DFT results

When palladium(IV) fluoride [I41/a, tetragonal] is calculated with DFT-r2SCAN, the magnetic moment is 0.00 μB/atom.
We ran r2SCAN+rVV10 on ZnIBr [Cc, monoclinic] and found that its magnetic moment is 0.00 μB/atom.